{"formula": "ScTi4N5", "sg": "I4/m", "case": "spin-orbit: if heavy", "xc": "anisotropic Eliashberg theory in r²SCAN", "anisotropic Eliashberg Tc (r2SCAN, with any spin-orbit correction) [K]": 10.3}
{"formula": "CaAlGe2", "sg": "#164", "xc": "anisotropic Eliashberg theory in r²SCAN", "anisotropic Eliashberg Tc (r2SCAN, with any spin-orbit correction) [K]": 0.0}
{"formula": "Cu5Si", "sg": "#189", "xc": "anisotropic Eliashberg theory in r²SCAN", "anisotropic Eliashberg Tc (r2SCAN, with any spin-orbit correction) [K]": 0.0}